Simulation summary

rhombohedral Sc<sub>2</sub>SbTe in R-3m, no. 166, element: Te by r2SCAN+rVV10, harmonic, at constant volume -> lattice specific heat at 298 K in the harmonic approximation (r2SCAN) 95.2 J/(mol K)
CaNiGa3Ge in I4mm by r2SCAN -> distance to the convex hull 75 meV/atom, cohesion energy 3.61 eV atom⁻¹, DOS(E<sub>F</sub>) 0.30 per eV per atom, band-structure Sommerfeld coefficient γ<sub>band</sub> 4.26 mJ/(mol K²), mass per unit volume 6.01 g cm⁻³
orthorhombic CoZrMg in Cmcm, no. 63 by r2SCAN -> distance to the convex hull 83 meV/atom, cohesion energy 4.17 eV atom⁻¹, DOS(E<sub>F</sub>) 0.62 per eV per atom, band-structure Sommerfeld coefficient γ<sub>band</sub> 4.38 mJ/(mol K²), mass per unit volume 5.20 g cm⁻³
cubic GaRhTiMg in F-43m, no. 216 by r2SCAN -> heat capacity at constant volume (50 K) 20.4 J/(mol K), heat capacity at constant volume (100 K) 53.2 J/(mol K), heat capacity at constant volume (200 K) 81.6 J/(mol K), heat capacity at constant volume (298 K) 90.8 J/(mol K), heat capacity at constant volume (600 K) 97.2 J/(mol K), heat capacity at constant volume (1000 K) 98.8 J/(mol K)
rhombohedral AlGaP<sub>2</sub> in R3m, no. 160 by r2SCAN -> heat capacity at constant volume (50 K) 14.4 J/(mol K), heat capacity at constant volume (100 K) 38.0 J/(mol K), heat capacity at constant volume (200 K) 70.4 J/(mol K), heat capacity at constant volume (298 K) 84.0 J/(mol K), heat capacity at constant volume (600 K) 95.6 J/(mol K), heat capacity at constant volume (1000 K) 98.0 J/(mol K)
monoclinic Ga<sub>3</sub>CuCa<sub>3</sub> in C2/m, no. 12 by r2SCAN -> distance to the convex hull 20 meV/atom, cohesion energy 3.12 eV atom⁻¹, DOS(E<sub>F</sub>) 0.64 per eV per atom, band-structure Sommerfeld coefficient γ<sub>band</sub> 10.57 mJ/(mol K²), mass per unit volume 4.00 g cm⁻³
rhombohedral Ni<sub>9</sub>Ca<sub>2</sub>Sr in R-3m, no. 166 by r2SCAN -> distance to the convex hull 26 meV/atom, cohesion energy 4.05 eV atom⁻¹, DOS(E<sub>F</sub>) 0.69 per eV per atom, band-structure Sommerfeld coefficient γ<sub>band</sub> 19.6 mJ/(mol K²), mass per unit volume 6.62 g cm⁻³
tetragonal CuFeMn<sub>2</sub>N in P4/mmm, no. 123 by r2SCAN -> distance to the convex hull 102 meV/atom, cohesion energy 4.17 eV atom⁻¹, DOS(E<sub>F</sub>) 0.46 per eV per atom, band-structure Sommerfeld coefficient γ<sub>band</sub> 5.35 mJ/(mol K²), mass per unit volume 6.92 g cm⁻³